Computed values

K2AuAsS4 (P21/m, monoclinic); r2SCAN+rVV10; volume: 26.2 Å³/atom
TiTa2Ir3 (Cmmm, orthorhombic); r2SCAN meta-GGA; volume: 15.5 Å³/atom